Ca₂ZrTiSi₂O₁₀ (P1̄), electron transport by HSE06 with spin–orbit coupling (remark: The electrons are so heavy that they may hop rather than move in bands, which the calculation assumes) -> Seebeck coefficient at 900 K and a carrier concentration of 1e+18 cm⁻³ -806 μV K⁻¹, Seebeck coefficient at 900 K and a carrier concentration of 1e+19 cm⁻³ -608 μV K⁻¹, Seebeck coefficient at 900 K and a carrier concentration of 1e+20 cm⁻³ -409 μV K⁻¹, Seebeck coefficient at 900 K and a carrier concentration of 1e+21 cm⁻³ -209 μV K⁻¹
CaPd₂F₆ (C2/c), electron transport by r²SCAN with spin–orbit coupling (remark: The undoped crystal's own electrons and holes change the coefficient by 10 μV/K or more up to 10¹⁸ per cm³ at 600 K and up to 10¹⁹ at 900 K, and the second set's often at heavier doping and lower temperature too. Those values, of which some even have their sign reversed, hang on the gap, and on giving electrons and holes the same relaxation time. r2SCAN usually makes a gap too narrow. HSE06 gives these bands a gap of 2.71 eV) -> Seebeck coefficient at 900 K and a carrier concentration of 1e+18 cm⁻³ 11 μV K⁻¹, Seebeck coefficient at 900 K and a carrier concentration of 1e+19 cm⁻³ -494 μV K⁻¹, Seebeck coefficient at 900 K and a carrier concentration of 1e+20 cm⁻³ -414 μV K⁻¹, Seebeck coefficient at 900 K and a carrier concentration of 1e+21 cm⁻³ -218 μV K⁻¹
calcium metaniobate (CaNb₂O₆) (C2/m), electron transport by r²SCAN with spin–orbit coupling -> Seebeck coefficient at 900 K and a carrier concentration of 1e+18 cm⁻³ -747 μV K⁻¹, Seebeck coefficient at 900 K and a carrier concentration of 1e+19 cm⁻³ -549 μV K⁻¹, Seebeck coefficient at 900 K and a carrier concentration of 1e+20 cm⁻³ -354 μV K⁻¹, Seebeck coefficient at 900 K and a carrier concentration of 1e+21 cm⁻³ -176 μV K⁻¹
Cu2HgSnTe4 (I-42m), electrons by HSE06 with spin–orbit coupling -> Seebeck coefficient at 900 K and a carrier concentration of 1e+18 cm⁻³ -99 μV K⁻¹, Seebeck coefficient at 900 K and a carrier concentration of 1e+19 cm⁻³ -166 μV K⁻¹, Seebeck coefficient at 900 K and a carrier concentration of 1e+20 cm⁻³ -124 μV K⁻¹
La₂SiO₄Se (Pbcm), electron transport by r²SCAN with spin–orbit coupling (remark: The electrons are so heavy that they may hop rather than move in bands, which the calculation assumes) -> Seebeck coefficient at 900 K and a carrier concentration of 1e+18 cm⁻³ -851 μV K⁻¹, Seebeck coefficient at 900 K and a carrier concentration of 1e+19 cm⁻³ -653 μV K⁻¹, Seebeck coefficient at 900 K and a carrier concentration of 1e+20 cm⁻³ -455 μV K⁻¹, Seebeck coefficient at 900 K and a carrier concentration of 1e+21 cm⁻³ -258 μV K⁻¹
Ca₅Te₄Se (Immm), electron transport by HSE06 with spin–orbit coupling -> Seebeck coefficient at 900 K and a carrier concentration of 1e+18 cm⁻³ -623 μV K⁻¹, Seebeck coefficient at 900 K and a carrier concentration of 1e+19 cm⁻³ -425 μV K⁻¹, Seebeck coefficient at 900 K and a carrier concentration of 1e+20 cm⁻³ -233 μV K⁻¹, Seebeck coefficient at 900 K and a carrier concentration of 1e+21 cm⁻³ -82 μV K⁻¹
BaSr₃Bi₂O (I4mm), electron transport by HSE06 with spin–orbit coupling -> Seebeck coefficient at 900 K and a carrier concentration of 1e+18 cm⁻³ -346 μV K⁻¹, Seebeck coefficient at 900 K and a carrier concentration of 1e+19 cm⁻³ -283 μV K⁻¹, Seebeck coefficient at 900 K and a carrier concentration of 1e+20 cm⁻³ -126 μV K⁻¹
Ca₂GeSe₃ (Immm), mobile holes (h⁺) by r²SCAN with spin–orbit coupling -> Seebeck coefficient at 900 K and a carrier concentration of 1e+18 cm⁻³ 722 μV K⁻¹, Seebeck coefficient at 900 K and a carrier concentration of 1e+19 cm⁻³ 524 μV K⁻¹, Seebeck coefficient at 900 K and a carrier concentration of 1e+20 cm⁻³ 325 μV K⁻¹, Seebeck coefficient at 900 K and a carrier concentration of 1e+21 cm⁻³ 120 μV K⁻¹